First-principles data

We ran GGA-PBEsol on the (010) surface plane of VMgO$_3$ in Cmcm, No. 63 (20.3 Å thin film) and found that its surface ionization potential (IP) is 4.45 eV.